Computed values

r2SCAN run on Ti3N in R-3c finished: ε″ (interband, 0.5 eV) = 33, ε″ (interband, 0.75 eV) = 35, ε″ (interband, 1 eV) = 33, ε″ (interband, 1.25 eV) = 31, ε″ (interband, 1.5 eV) = 25, ε″ (interband, 2 eV) = 22
HSE06, as a correction to r²SCAN run on monoclinic HfSnO4 in P2/c, (111) surface, against: InP (remark: about 0.3 eV less on a face of like energy) finished: surface HSE06-calculated ionization energy (IE) = 8.60 eV, surface electron affinity (EA) from the HSE06 hybrid functional = 3.39 eV
r2SCAN run on Ti8Pd3Ag in P4/mmm finished: silver electric field gradient (Vzz) = -7.29 ×10²¹ V/m², asymmetry parameter of the electric field gradient at Ag = 0.00
r2SCAN run on HfNbC2 in R-3m, (10-11) surface, ending in half a plane of Hf over C finished: surface energy γ = 3.06 J/m²
r2SCAN run on monoclinic La8Rh2IrPt in P2/m finished: Ir 5d orbital occupancy per atom = 7.9, DOS-weighted average of E − EF over occupied Ir 5d states = -3.07 eV, Pt 5d orbital occupancy per atom = 8.8, DOS-weighted average of E − EF over occupied Pt 5d states = -4.07 eV
WC run on Ba5SeS3Te in Cm (remark: doubtful) finished: electron effective mass = 0.41 m_0
r2SCAN run on orthorhombic ScRh6Al5 in Cmmm finished: DOS(EF) = 0.23 per eV per atom
r²SCAN+rVV10 run on rhombohedral La8P3OTe4 in R-3m finished: volume-specific absorption cross-section σ_abs/V of a small sphere in H₂O (400–700 nm) = 9.0 μm²/μm³, volume-specific absorption cross-section σ_abs/V of a small sphere in H₂O (700–1350 nm) = 17 μm²/μm³